r²SCAN+U ΔSCF, scaled to measurement gives La3Al5SiO14 [P3, no. 143] an estimated energy of the first Ce³⁺ 4f–5d absorption band of 3.51 eV.